crystal  symmetry  functional  remark  total magnetic moment [μB per formula unit]
MgAuZn2  P63mc  DFT-PBEsol  -  0.00
PtRhCu2  Fm-3m  WC  another spin order may be lower  0.64
Ru2SnFe2Mg2O12  C2/m, monoclinic  DFT (r2SCAN)  -  0.00
Sn2FeLiO6  R3, rhombohedral  LDA+SOC  another spin order may be lower  5.00
SnLaNa  F-43m, cubic  DFT (r2SCAN)  -  0.00
VTe2  Pa-3  hybrid DFT (HSE06)  -  3.0
AlTi2Si3  Amm2, orthorhombic  DFT (r2SCAN)  -  0.00
CuCo2Ti3  P-3m1, trigonal  DFT (LDA)  -  0.00
RbMnB3F12  Cm  PBE+U  another spin order may be lower  5.00
Ca2MnPt4Ge3  P-4m2  DFT (r2SCAN)  -  0.00
SnNiMg2  F-43m, cubic  r2SCAN+rVV10  -  0.00
ThBaO3  Pnma, orthorhombic  DFT (r2SCAN)  -  0.00